## SnMn2MgO6 (space group R3)
r²SCAN+U results
lattice vibrational entropy at 50 K: 6 J/(mol K)
lattice vibrational entropy at 100 K: 31 J/(mol K)
lattice vibrational entropy at 200 K: 102 J/(mol K)
lattice vibrational entropy at 298 K: 169 J/(mol K)
lattice vibrational entropy at 600 K: 319 J/(mol K)
lattice vibrational entropy at 1000 K: 440 J/(mol K)